Nd2Pd3Sb4 (P4/nmm) by PET-OMat, harmonic, on a structure that the potential relaxed and DFT didn't → MLIP ratio of the top to the bottom of the first phonon gap (1 if gapless) 1.16, zero-point energy from a machine-learned potential 19.0 meV per atom, S_vib (298 K, MLIP) 410.4 J/(mol K)
AgSb₂F₁₂ (P-1, No. 2) by r²SCAN+rVV10 → heat capacity at 50 K and constant volume 80 J/(mol K), heat capacity at 100 K and constant volume 164 J/(mol K), heat capacity at 200 K and constant volume 258 J/(mol K), heat capacity at 298 K and constant volume 304 J/(mol K), heat capacity at 600 K and constant volume 352 J/(mol K), heat capacity at 1000 K and constant volume 366 J/(mol K)
ZrNiAl-type ErPdAl by r2SCAN → E above hull 13 meV per atom, N(EF) 0.63 per eV per atom, unrenormalized Sommerfeld coefficient γ0 4.47 mJ/(mol K²), D_calc 8.62 g/cc
SrB₅O₇F₃ (Cmc2₁, No. 36) by r2SCAN → phonon entropy at 50 K 18 J/(mol K), phonon entropy at 100 K 58 J/(mol K), phonon entropy at 200 K 141 J/(mol K), phonon entropy at 298 K 216 J/(mol K), phonon entropy at 600 K 406 J/(mol K), phonon entropy at 1000 K 584 J/(mol K)
Ti3C2N (Immm) by r2SCAN → heat capacity at 50 K and constant volume 3.6 J/(mol K), heat capacity at 100 K and constant volume 25.2 J/(mol K), heat capacity at 200 K and constant volume 73.8 J/(mol K), heat capacity at 298 K and constant volume 103.8 J/(mol K), heat capacity at 600 K and constant volume 135.6 J/(mol K), heat capacity at 1000 K and constant volume 144.0 J/(mol K)
MnP-type MoAs by PBEsol+DMFT → Sommerfeld coefficient γ 2.944 mJ/(mol K²)
SrAu₄Ga₈Si (P4mm, No. 99) by r2SCAN → E above hull 8 meV per atom, cohesive energy Ec 3.40 eV/atom, N(EF) 0.31 per eV per atom, unrenormalized Sommerfeld coefficient γ0 10.4 mJ/(mol K²), D_calc 8.92 g/cc, heat of formation with spin-orbit effects included -0.361 eV/atom
La₅SbS₄ (Immm, No. 71) by r²SCAN+rVV10 → E above hull 49 meV per atom, cohesive energy Ec 5.85 eV/atom, N(EF) 0.52 per eV per atom, unrenormalized Sommerfeld coefficient γ0 12.2 mJ/(mol K²), D_calc 5.77 g/cc, heat of formation with spin-orbit effects included -2.228 eV/atom